First-principles data

formula	space group	system	functional	result
AuAsO2	P21/m	-1.6% biaxial strain in the (001) plane	DD-RSH-CAM	computed electronic band gap 2.81 eV
TiPt2Se6	P-3m1, no. 164	under 8 GPa	LDA (VWN)	density of electronic states g(E) within roughly 0.2 eV on either side of the Fermi level 0.294 states/eV per atom
SnClF (tin(II) chloride fluoride)	Pnma, no. 62	-	HSE06+D3	computed lowest direct bandgap 4.23 eV; density 4.36 g/cm³; E_hull (compound itself excluded from the hull) -4 meV/atom
Ba3Sc2F12	Immm, no. 71	-	r2SCAN meta-GGA	density 4.13 g/cm³; E_hull (compound itself excluded from the hull) 83 meV/atom; cohesive energy of the solid 5.65 eV/atom